{"formula": "SnCuPr", "sg": "P6₃/mmc, No. 194", "xc": "r²SCAN", "reflectance at a wavelength of 450 nm [%]": 35, "reflectance at a wavelength of 550 nm [%]": 37, "reflectance at a wavelength of 633 nm [%]": 45, "reflectance at a wavelength of 650 nm [%]": 47}
{"formula": "BiZrHfP", "sg": "P3̄m1, No. 164", "xc": "r²SCAN", "reflectance at a wavelength of 450 nm [%]": 44, "reflectance at a wavelength of 550 nm [%]": 47, "reflectance at a wavelength of 633 nm [%]": 47, "reflectance at a wavelength of 650 nm [%]": 48}
{"formula": "La2MgZr", "sg": "P4/mmm", "xc": "r²SCAN", "reflectance at a wavelength of 450 nm [%]": 63, "reflectance at a wavelength of 550 nm [%]": 69, "reflectance at a wavelength of 633 nm [%]": 72, "reflectance at a wavelength of 650 nm [%]": 72}
{"formula": "Co₃Hf₂Si₄", "sg": "Cmce, No. 64", "xc": "r²SCAN", "reflectance at a wavelength of 450 nm [%]": 44, "reflectance at a wavelength of 550 nm [%]": 44, "reflectance at a wavelength of 633 nm [%]": 47, "reflectance at a wavelength of 650 nm [%]": 48}
{"formula": "Zn₂PtLa₈", "sg": "C2/m, No. 12", "xc": "r²SCAN", "reflectance at a wavelength of 450 nm [%]": 65, "reflectance at a wavelength of 550 nm [%]": 68, "reflectance at a wavelength of 633 nm [%]": 67, "reflectance at a wavelength of 650 nm [%]": 67}
{"formula": "GaNbTa₂", "sg": "P4/mmm, No. 123", "xc": "r²SCAN", "reflectance at a wavelength of 450 nm [%]": 56, "reflectance at a wavelength of 550 nm [%]": 58, "reflectance at a wavelength of 633 nm [%]": 61, "reflectance at a wavelength of 650 nm [%]": 61}
{"formula": "Nb₂ZnSe₄", "sg": "C2/m, No. 12", "xc": "r²SCAN", "reflectance at a wavelength of 450 nm [%]": 40, "reflectance at a wavelength of 550 nm [%]": 34, "reflectance at a wavelength of 633 nm [%]": 33, "reflectance at a wavelength of 650 nm [%]": 32}
{"formula": "Pt₃MgCa₂", "sg": "R3̄m, No. 166", "xc": "r²SCAN", "reflectance at a wavelength of 450 nm [%]": 45, "reflectance at a wavelength of 550 nm [%]": 48, "reflectance at a wavelength of 633 nm [%]": 57, "reflectance at a wavelength of 650 nm [%]": 58}
{"formula": "NiFeTa₂", "sg": "Amm2, No. 38", "xc": "r²SCAN", "reflectance at a wavelength of 450 nm [%]": 53, "reflectance at a wavelength of 550 nm [%]": 54, "reflectance at a wavelength of 633 nm [%]": 56, "reflectance at a wavelength of 650 nm [%]": 56}
{"formula": "YPtGa5", "sg": "P4/mmm", "xc": "r²SCAN", "reflectance at a wavelength of 450 nm [%]": 59, "reflectance at a wavelength of 550 nm [%]": 60, "reflectance at a wavelength of 633 nm [%]": 58, "reflectance at a wavelength of 650 nm [%]": 58}
{"formula": "Rh₂YSb₂", "sg": "P4/nmm, No. 129", "xc": "r²SCAN", "reflectance at a wavelength of 450 nm [%]": 41, "reflectance at a wavelength of 550 nm [%]": 43, "reflectance at a wavelength of 633 nm [%]": 49, "reflectance at a wavelength of 650 nm [%]": 51}
{"formula": "GeSiSe₃", "sg": "P3̄1m, No. 162", "xc": "r²SCAN+rVV10", "reflectance at a wavelength of 450 nm [%]": 31, "reflectance at a wavelength of 550 nm [%]": 35, "reflectance at a wavelength of 633 nm [%]": 33, "reflectance at a wavelength of 650 nm [%]": 32}
{"formula": "NiLa₃N", "sg": "Pnma, No. 62", "xc": "r²SCAN", "reflectance at a wavelength of 450 nm [%]": 44, "reflectance at a wavelength of 550 nm [%]": 47, "reflectance at a wavelength of 633 nm [%]": 51, "reflectance at a wavelength of 650 nm [%]": 51}
{"formula": "Pd₃Sc₂Si₄", "sg": "Cmce, No. 64", "xc": "r²SCAN", "reflectance at a wavelength of 450 nm [%]": 48, "reflectance at a wavelength of 550 nm [%]": 51, "reflectance at a wavelength of 633 nm [%]": 53, "reflectance at a wavelength of 650 nm [%]": 53}
{"formula": "TlRu₂Y₃", "sg": "P4/mmm, No. 123", "xc": "r²SCAN", "reflectance at a wavelength of 450 nm [%]": 46, "reflectance at a wavelength of 550 nm [%]": 44, "reflectance at a wavelength of 633 nm [%]": 52, "reflectance at a wavelength of 650 nm [%]": 54}
{"formula": "Rh₂NiMg", "sg": "I4̄m2, No. 119", "xc": "r²SCAN", "reflectance at a wavelength of 450 nm [%]": 68, "reflectance at a wavelength of 550 nm [%]": 70, "reflectance at a wavelength of 633 nm [%]": 65, "reflectance at a wavelength of 650 nm [%]": 65}
{"formula": "SnCuSc", "sg": "P6₃mc, No. 186", "xc": "r²SCAN", "reflectance at a wavelength of 450 nm [%]": 46, "reflectance at a wavelength of 550 nm [%]": 53, "reflectance at a wavelength of 633 nm [%]": 60, "reflectance at a wavelength of 650 nm [%]": 59}
{"formula": "CaIr2GaAs", "sg": "P4/nmm", "xc": "r²SCAN", "reflectance at a wavelength of 450 nm [%]": 50, "reflectance at a wavelength of 550 nm [%]": 46, "reflectance at a wavelength of 633 nm [%]": 51, "reflectance at a wavelength of 650 nm [%]": 52}
{"formula": "In₃Zr₂", "sg": "P4/m, No. 83", "xc": "r²SCAN", "reflectance at a wavelength of 450 nm [%]": 52, "reflectance at a wavelength of 550 nm [%]": 51, "reflectance at a wavelength of 633 nm [%]": 51, "reflectance at a wavelength of 650 nm [%]": 52}
{"formula": "CoTaHf", "sg": "Fmmm, No. 69", "xc": "r²SCAN", "reflectance at a wavelength of 450 nm [%]": 52, "reflectance at a wavelength of 550 nm [%]": 57, "reflectance at a wavelength of 633 nm [%]": 61, "reflectance at a wavelength of 650 nm [%]": 62}
{"formula": "Sn₆Ag₃Ba₂", "sg": "P6̄2m, No. 189", "xc": "r²SCAN", "reflectance at a wavelength of 450 nm [%]": 61, "reflectance at a wavelength of 550 nm [%]": 58, "reflectance at a wavelength of 633 nm [%]": 62, "reflectance at a wavelength of 650 nm [%]": 62}
{"formula": "PaHCl₂", "sg": "P6₃/mmc, No. 194", "xc": "r²SCAN+rVV10", "reflectance at a wavelength of 450 nm [%]": 10, "reflectance at a wavelength of 550 nm [%]": 5, "reflectance at a wavelength of 633 nm [%]": 9, "reflectance at a wavelength of 650 nm [%]": 10}
{"formula": "YPd2Al2", "sg": "I4/mmm", "xc": "r²SCAN", "reflectance at a wavelength of 450 nm [%]": 41, "reflectance at a wavelength of 550 nm [%]": 71, "reflectance at a wavelength of 633 nm [%]": 79, "reflectance at a wavelength of 650 nm [%]": 80}
{"formula": "CaSc2Ni2", "sg": "P4/mbm", "xc": "r²SCAN", "reflectance at a wavelength of 450 nm [%]": 48, "reflectance at a wavelength of 550 nm [%]": 51, "reflectance at a wavelength of 633 nm [%]": 51, "reflectance at a wavelength of 650 nm [%]": 51}
{"formula": "Ni₂W₃N", "sg": "P4₁32, No. 213", "xc": "r²SCAN", "reflectance at a wavelength of 450 nm [%]": 56, "reflectance at a wavelength of 550 nm [%]": 59, "reflectance at a wavelength of 633 nm [%]": 58, "reflectance at a wavelength of 650 nm [%]": 58}
{"formula": "NiSmGe", "sg": "Pnma, No. 62", "xc": "r²SCAN", "reflectance at a wavelength of 450 nm [%]": 42, "reflectance at a wavelength of 550 nm [%]": 42, "reflectance at a wavelength of 633 nm [%]": 43, "reflectance at a wavelength of 650 nm [%]": 44}
{"formula": "Al₆Ir₅Rh", "sg": "Cmmm, No. 65", "xc": "r²SCAN", "reflectance at a wavelength of 450 nm [%]": 39, "reflectance at a wavelength of 550 nm [%]": 43, "reflectance at a wavelength of 633 nm [%]": 47, "reflectance at a wavelength of 650 nm [%]": 48}
{"formula": "Ga₄AuY₅", "sg": "P4/mmm, No. 123", "xc": "r²SCAN", "reflectance at a wavelength of 450 nm [%]": 60, "reflectance at a wavelength of 550 nm [%]": 60, "reflectance at a wavelength of 633 nm [%]": 60, "reflectance at a wavelength of 650 nm [%]": 60}
{"formula": "BiIr₂Ca₅", "sg": "I4/mcm, No. 140", "xc": "r²SCAN", "reflectance at a wavelength of 450 nm [%]": 42, "reflectance at a wavelength of 550 nm [%]": 36, "reflectance at a wavelength of 633 nm [%]": 39, "reflectance at a wavelength of 650 nm [%]": 39}
{"formula": "Ta2RuB2", "sg": "P4/mbm", "xc": "r²SCAN", "reflectance at a wavelength of 450 nm [%]": 47, "reflectance at a wavelength of 550 nm [%]": 54, "reflectance at a wavelength of 633 nm [%]": 56, "reflectance at a wavelength of 650 nm [%]": 57}
{"formula": "Ba₅P₅I₃", "sg": "C2/m, No. 12", "xc": "r²SCAN+rVV10", "reflectance at a wavelength of 450 nm [%]": 25, "reflectance at a wavelength of 550 nm [%]": 20, "reflectance at a wavelength of 633 nm [%]": 21, "reflectance at a wavelength of 650 nm [%]": 20}
{"formula": "Ga₂ZnTa", "sg": "I4̄m2, No. 119", "xc": "r²SCAN", "reflectance at a wavelength of 450 nm [%]": 46, "reflectance at a wavelength of 550 nm [%]": 42, "reflectance at a wavelength of 633 nm [%]": 46, "reflectance at a wavelength of 650 nm [%]": 46}